Simulation summary

- Cd3 Mg1 S3 Se1 (space group Pmmm): MACE-MPA-0 (machine-learned potential) unit-cell volume 167.1 Å³, number of atoms in the cell 8
- Y6Al2N (space group Fm-3m): r2SCAN cell volume 887.0 Å³, number of formula units Z 4, volume per atom 24.64 Å³
- Ge2 La2 Mg1 Pt1 (space group P3m1): PBE unit cell volume 146.5 Å³, number of atoms in the cell 6
- Si1 Sn1 (space group I4̄m2): GFN1-xTB (tight binding) cell volume V 75.64 Å³, number of atoms in the cell 4
- Pt3 Ti1 Zn2 (space group P4/mmm): r²SCAN-L cell volume (6 atoms) 89.11 Å³
- Mg1 Sb1 Sr1 (space group I4/mmm): r2SCAN conventional cell volume (Z = 4) 356.7 Å³
- Ir4 Sc11 Sn9 (space group Cmmm): r2SCAN unit cell volume 997.4 Å³, number of atoms in the cell 48, volume per atom 20.78 Å³
- Al5 Ba1 Zn2 (space group Immm): r2SCAN unit cell volume 319.4 Å³, number of atoms in the cell 16